First-principles data

1. Au2BiPb (space group Amm2): r2SCAN meta-GGA Fermi-level DOS including spin-orbit effects 0.41 per eV per atom